Calculated properties

Compound  Space group  Case  Theory  Peak thermoelectric power factor per relaxation time at 300 K [×10¹⁰ W/(m K² s)]  Peak thermoelectric power factor per relaxation time at 600 K [×10¹⁰ W/(m K² s)]  Peak thermoelectric power factor per relaxation time at 900 K [×10¹⁰ W/(m K² s)]
magnesium fluoroborate (Mg(BF4)2)  C2/m  electrons  HSE06 with spin–orbit coupling  3.3  9.3  17